First-principles data

| formula | symmetry | theory | result |
|---|---|---|---|
| LaMg3Zn3 | P6_3/m, #176 | r2SCAN | conventional cell volume (14 atoms) 301.8 Å³; volume per atom 21.56 Å³ |
| Rb2NbCl6 | Fm-3m, #225 | MACE-MPA-0 (machine-learned potential) | conventional cell volume 1110 Å³; number of formula units Z 4 |
| PdRh2Pt | I-4m2, #119 | PBEsol | conventional cell volume (8 atoms) 113.0 Å³ |
| V2Se3Te | P-6m2, #187 | HSE06+D3(BJ) | conventional cell volume 239.4 Å³; number of formula units Z 2 |
| V3Ni9Cu2 | Cmmm, #65 | r2SCAN | conventional cell volume 307.2 Å³; number of atoms in the cell 28 |
| RbLiWO4 | I-4 | LDA | conventional cell volume (14 atoms) 239.6 Å³ |
| SiH3(OH) | Cc, #9 | r2SCAN+D4 | conventional cell volume (Z = 4) 264.2 Å³; volume per atom 11.01 Å³ |
| ZrSiO4 | Cmmm | PBEsol | conventional cell volume 123.3 Å³; number of formula units Z 2; volume per atom 10.28 Å³ |
| PtPdGe4 | P4/mmm, #123 | PET-OMAD-S (machine-learned potential) | conventional cell volume 107.4 Å³; number of formula units Z 1 |
| CoSnGe | F-43m, #216 | LAK | conventional cell volume (Z = 4) 213.5 Å³; volume per atom 17.79 Å³ |
| Ca3SrNb2O9 | P-3m1, #164 | PBEsol | conventional cell volume 222.5 Å³; number of formula units Z 1 |
| zinc-blende SiGe | F-43m | PBEsol | conventional cell volume 171.9 Å³; number of atoms in the cell 8 |
| La2OSe2 | P21/c | PET-MAD-S 1.6 (machine-learned potential) | conventional cell volume 492.3 Å³; number of formula units Z 4 |
| LaNi | Cmcm | PBE | conventional cell volume (8 atoms) 183.9 Å³; volume per atom 22.99 Å³ |
| TlInCl2 | P-1, #2 | r2SCAN+rVV10 | conventional cell volume 227.1 Å³; number of atoms in the cell 8; volume per atom 28.39 Å³ |
| Tl3SeF | P2_1/m, #11 | PET-MAD-S 1.6 (machine-learned potential) | conventional cell volume 288.8 Å³; number of atoms in the cell 10 |
| Sn2Si3CGe4 | Cm | PET-OMat-S (machine-learned potential) | conventional cell volume 433.1 Å³; number of atoms in the cell 20; volume per atom 21.66 Å³ |
| InTe (indium monotelluride) | P6_3/mmc, #194 | PBE+D3(BJ) | conventional cell volume (4 atoms) 119.6 Å³ |
| Cd4SnSe5 | I4/mmm, #139 | PBEsol | conventional cell volume 462.3 Å³; number of atoms in the cell 20 |
| Sm4CdZnPd2O12 | P-1, #2 | r2SCAN | conventional cell volume 248.2 Å³; number of formula units Z 1 |
| MgCd2ZnS2O2 | Amm2, #38 | PBE | conventional cell volume 313.4 Å³; number of formula units Z 2 |
| GeBi3SbTe7 | P3m1, #156 | rev-vdW-DF2 | conventional cell volume (12 atoms) 397.4 Å³ |
| Y2CoIr2Rh | C2/m, #12 | SOGGA11 | conventional cell volume (Z = 2) 208.4 Å³ |
| CdHgTe2 | Pmn2_1, #31 | r2SCANh | conventional cell volume (8 atoms) 295.5 Å³ |